Computed values

Cs2NbSeBr5 [I4mm]
functional: HSE06 hybrid DFT
theoretical minimum direct energy gap: 2.25 eV

sodium hydrosulfide [P21/m, no. 11]
functional: GGA-PBE
theoretical minimum direct energy gap: 3.13 eV

ordered Mg0.5Zn0.5Se [I-42d, no. 122]
functional: HSE06 hybrid DFT
theoretical minimum direct energy gap: 3.01 eV

Cd5Cs2Te6 [P-4m2, no. 115]
functional: HSE06 hybrid DFT
theoretical minimum direct energy gap: 1.31 eV